Computed values

monoclinic Ca$_{2}$B$_{2}$O$_{5}$ (P2$_{1}$/c, no. 14), at 300 K | r2SCAN meta-GGA | upper cut-off frequency enclosing 50% of the integrated spectral thermal conductivity κ(ω) 74 cm⁻¹ | upper cut-off frequency enclosing 90% of the integrated spectral thermal conductivity κ(ω) 190 cm⁻¹
monoclinic Sr$_{2}$Al$_{2}$SiO$_{7}$ (P2$_{1}$, no. 4), at 300 K | r2SCAN meta-GGA | upper cut-off frequency enclosing 50% of the integrated spectral thermal conductivity κ(ω) 57 cm⁻¹ | upper cut-off frequency enclosing 90% of the integrated spectral thermal conductivity κ(ω) 252 cm⁻¹
monoclinic LaAgTe$_{2}$ (P2$_{1}$/c, no. 14), at 300 K | r²SCAN+rVV10 | upper cut-off frequency enclosing 50% of the integrated spectral thermal conductivity κ(ω) 24 cm⁻¹ | upper cut-off frequency enclosing 90% of the integrated spectral thermal conductivity κ(ω) 85 cm⁻¹
cubic ZnCoAl$_{4}$O$_{8}$ (F$\bar{4}$3m, no. 216), at 600 K | r²SCAN+U | upper cut-off frequency enclosing 50% of the integrated spectral thermal conductivity κ(ω) 109 cm⁻¹ | upper cut-off frequency enclosing 90% of the integrated spectral thermal conductivity κ(ω) 333 cm⁻¹
BaV(PO4)2 (C2/m), at 300 K | r²SCAN+U | upper cut-off frequency enclosing 50% of the integrated spectral thermal conductivity κ(ω) 101 cm⁻¹ | upper cut-off frequency enclosing 90% of the integrated spectral thermal conductivity κ(ω) 372 cm⁻¹
Gd3ScO6 (Cmc21), at 300 K | r2SCAN meta-GGA | upper cut-off frequency enclosing 50% of the integrated spectral thermal conductivity κ(ω) 46 cm⁻¹ | upper cut-off frequency enclosing 90% of the integrated spectral thermal conductivity κ(ω) 147 cm⁻¹
monoclinic Sr$_{3}$Ta$_{2}$O$_{8}$ (C2/c, no. 15), at 300 K | r2SCAN meta-GGA | upper cut-off frequency enclosing 50% of the integrated spectral thermal conductivity κ(ω) 43 cm⁻¹ | upper cut-off frequency enclosing 90% of the integrated spectral thermal conductivity κ(ω) 115 cm⁻¹
monoclinic Zn$_{2}$AlAsO$_{6}$ (C2/c, no. 15), at 300 K | r2SCAN meta-GGA | upper cut-off frequency enclosing 50% of the integrated spectral thermal conductivity κ(ω) 60 cm⁻¹ | upper cut-off frequency enclosing 90% of the integrated spectral thermal conductivity κ(ω) 135 cm⁻¹
eldfellite-type NaV(SO$_{4}$)$_{2}$, at 300 K | r²SCAN+U | upper cut-off frequency enclosing 50% of the integrated spectral thermal conductivity κ(ω) 88 cm⁻¹ | upper cut-off frequency enclosing 90% of the integrated spectral thermal conductivity κ(ω) 361 cm⁻¹
spinel Y$_{2}$MgS$_{4}$, at 600 K | r2SCAN meta-GGA | upper cut-off frequency enclosing 50% of the integrated spectral thermal conductivity κ(ω) 45 cm⁻¹ | upper cut-off frequency enclosing 90% of the integrated spectral thermal conductivity κ(ω) 113 cm⁻¹
tetragonal Mg$_{3}$P$_{2}$ (P4$_{2}$/nmc, no. 137), at 300 K | r2SCAN meta-GGA | upper cut-off frequency enclosing 50% of the integrated spectral thermal conductivity κ(ω) 65 cm⁻¹ | upper cut-off frequency enclosing 90% of the integrated spectral thermal conductivity κ(ω) 137 cm⁻¹
orthorhombic Sr$_{2}$CuO$_{3}$ (Immm, no. 71), at 600 K | r2SCAN meta-GGA | upper cut-off frequency enclosing 50% of the integrated spectral thermal conductivity κ(ω) 76 cm⁻¹ | upper cut-off frequency enclosing 90% of the integrated spectral thermal conductivity κ(ω) 230 cm⁻¹
triclinic MnAlO$_{3}$ (P$\bar{1}$, no. 2), at 600 K | r²SCAN+U | upper cut-off frequency enclosing 50% of the integrated spectral thermal conductivity κ(ω) 118 cm⁻¹ | upper cut-off frequency enclosing 90% of the integrated spectral thermal conductivity κ(ω) 370 cm⁻¹
VW4Se10 (R3m), at 600 K | r²SCAN+rVV10 | upper cut-off frequency enclosing 50% of the integrated spectral thermal conductivity κ(ω) 75 cm⁻¹ | upper cut-off frequency enclosing 90% of the integrated spectral thermal conductivity κ(ω) 107 cm⁻¹
trigonal BaMnPtO$_{6}$ (P312, no. 149), at 300 K | r2SCAN meta-GGA | upper cut-off frequency enclosing 50% of the integrated spectral thermal conductivity κ(ω) 60 cm⁻¹ | upper cut-off frequency enclosing 90% of the integrated spectral thermal conductivity κ(ω) 183 cm⁻¹
HgPdP2O7 (C2/c), at 300 K | r2SCAN meta-GGA | upper cut-off frequency enclosing 50% of the integrated spectral thermal conductivity κ(ω) 49 cm⁻¹
α-ZrSi (Pnma, no. 62), at 300 K | r2SCAN meta-GGA | upper cut-off frequency enclosing 50% of the integrated spectral thermal conductivity κ(ω) 95 cm⁻¹ | upper cut-off frequency enclosing 90% of the integrated spectral thermal conductivity κ(ω) 148 cm⁻¹
orthorhombic Ca$_{3}$NbN$_{3}$ (Cmcm, no. 63), at 600 K | r2SCAN meta-GGA | upper cut-off frequency enclosing 50% of the integrated spectral thermal conductivity κ(ω) 71 cm⁻¹ | upper cut-off frequency enclosing 90% of the integrated spectral thermal conductivity κ(ω) 228 cm⁻¹
D019 Fe$_{3}$Ge, at 600 K | r2SCAN meta-GGA | upper cut-off frequency enclosing 50% of the integrated spectral thermal conductivity κ(ω) 103 cm⁻¹ | upper cut-off frequency enclosing 90% of the integrated spectral thermal conductivity κ(ω) 198 cm⁻¹
Cs2CuF4 (Cmce), at 300 K | r2SCAN meta-GGA | upper cut-off frequency enclosing 50% of the integrated spectral thermal conductivity κ(ω) 29 cm⁻¹ | upper cut-off frequency enclosing 90% of the integrated spectral thermal conductivity κ(ω) 116 cm⁻¹
orthorhombic Na$_{3}$Ca$_{2}$TaO$_{6}$ (Fddd, no. 70), at 600 K | r2SCAN meta-GGA | upper cut-off frequency enclosing 50% of the integrated spectral thermal conductivity κ(ω) 57 cm⁻¹ | upper cut-off frequency enclosing 90% of the integrated spectral thermal conductivity κ(ω) 215 cm⁻¹
colquiriite-type LiCaCrF$_{6}$, at 300 K | r²SCAN+U | upper cut-off frequency enclosing 50% of the integrated spectral thermal conductivity κ(ω) 65 cm⁻¹ | upper cut-off frequency enclosing 90% of the integrated spectral thermal conductivity κ(ω) 191 cm⁻¹
cubic CuMnCr$_{4}$Se$_{8}$ (F$\bar{4}$3m, no. 216), at 300 K | r2SCAN meta-GGA | upper cut-off frequency enclosing 50% of the integrated spectral thermal conductivity κ(ω) 42 cm⁻¹ | upper cut-off frequency enclosing 90% of the integrated spectral thermal conductivity κ(ω) 91 cm⁻¹
olivine-type NaYGeO$_{4}$, at 600 K | r2SCAN meta-GGA | upper cut-off frequency enclosing 50% of the integrated spectral thermal conductivity κ(ω) 64 cm⁻¹ | upper cut-off frequency enclosing 90% of the integrated spectral thermal conductivity κ(ω) 172 cm⁻¹
rhombohedral Cu$_{2}$NiMn$_{3}$O$_{8}$ (R$\bar{3}$m, no. 166), at 600 K | r²SCAN+U | upper cut-off frequency enclosing 50% of the integrated spectral thermal conductivity κ(ω) 71 cm⁻¹ | upper cut-off frequency enclosing 90% of the integrated spectral thermal conductivity κ(ω) 218 cm⁻¹
monoclinic BaAs$_{2}$P (C2/m, no. 12), at 600 K | r²SCAN+rVV10 | upper cut-off frequency enclosing 50% of the integrated spectral thermal conductivity κ(ω) 40 cm⁻¹ | upper cut-off frequency enclosing 90% of the integrated spectral thermal conductivity κ(ω) 92 cm⁻¹
CsYbS2 (R-3m), at 300 K | r²SCAN+rVV10 | upper cut-off frequency enclosing 50% of the integrated spectral thermal conductivity κ(ω) 60 cm⁻¹ | upper cut-off frequency enclosing 90% of the integrated spectral thermal conductivity κ(ω) 99 cm⁻¹
tetragonal Cd$_{2}$SnSiP$_{4}$ (I$\bar{4}$, no. 82), at 600 K | r2SCAN meta-GGA | upper cut-off frequency enclosing 50% of the integrated spectral thermal conductivity κ(ω) 34 cm⁻¹ | upper cut-off frequency enclosing 90% of the integrated spectral thermal conductivity κ(ω) 65 cm⁻¹
tetragonal Sc$_{3}$C$_{4}$ (P4/mnc, no. 128), at 300 K | r2SCAN meta-GGA | upper cut-off frequency enclosing 50% of the integrated spectral thermal conductivity κ(ω) 93 cm⁻¹ | upper cut-off frequency enclosing 90% of the integrated spectral thermal conductivity κ(ω) 165 cm⁻¹
orthorhombic BaMg$_{2}$S$_{3}$ (Immm, no. 71), at 600 K | r2SCAN meta-GGA | upper cut-off frequency enclosing 50% of the integrated spectral thermal conductivity κ(ω) 67 cm⁻¹ | upper cut-off frequency enclosing 90% of the integrated spectral thermal conductivity κ(ω) 252 cm⁻¹
BaGe(BO3)2 (R-3), at 300 K | r2SCAN meta-GGA | upper cut-off frequency enclosing 50% of the integrated spectral thermal conductivity κ(ω) 59 cm⁻¹ | upper cut-off frequency enclosing 90% of the integrated spectral thermal conductivity κ(ω) 224 cm⁻¹
Na4TiO4 (P-1), at 300 K | r2SCAN meta-GGA | upper cut-off frequency enclosing 50% of the integrated spectral thermal conductivity κ(ω) 64 cm⁻¹ | upper cut-off frequency enclosing 90% of the integrated spectral thermal conductivity κ(ω) 179 cm⁻¹